First-principles data

DFT (r2SCAN) gives hexagonal titanium molybdenum carbide TiMoC2 (P6_3/mmc, #194) a unit cell volume (Z = 2) of 80.64 Å³ and a volume per atom of 10.08 Å³. DFT-PBEsol predicts that Si8C6SnGe (Pm) has a unit cell volume (16 atoms) of 202.6 Å³. PBE+D3(BJ) predicts that rhombohedral indium gallium selenide InGaSe2 (R3m, #160) has a unit cell volume (hexagonal axes) of 320.9 Å³, a number of atoms in the cell of 12 and a volume per atom of 26.74 Å³. vdW-DF-cx gives LaAu3Al2 (P6/mmm) a unit cell volume of 120.3 Å³ and a number of formula units Z of 1.